r2SCAN gives sodium iridium telluride (NaIrTe2) [P63/mmc, #194] a unit cell volume (Z = 2) of 208.7 Å³.
PBEsol gives ZrBi2Sb [Cmc21] a unit cell volume of 417.6 Å³, a number of atoms in the cell of 16 and a volume per atom of 26.10 Å³.
PET-OMat-S (machine-learned potential) predicts that HfPtNiSi2 [I-4m2] has a unit cell volume of 147.5 Å³ and a number of formula units Z of 2.
r2SCAN gives the Nb-Pd compound Nb3Pd2 [I4/mmm, #139] a unit cell volume (10 atoms) of 165.2 Å³.
r2SCAN+rVV10 predicts that CuGeI3 [P-3m1, #164] has a unit cell volume (Z = 2) of 316.8 Å³.
r2SCAN gives Bi2TaO4(AsO4) [I-4, #82] a unit cell volume of 313.7 Å³ and a number of atoms in the cell of 24.
r2SCAN+rVV10 predicts that Rb2TiPoS2 [Cmcm, #63] has a unit cell volume of 744.2 Å³ and a number of formula units Z of 4.
PET-OMat-S (machine-learned potential) predicts that the Sc-Pd compound ScPd2 [Fddd, #70] has a unit cell volume of 406.6 Å³ and a number of atoms in the cell of 24.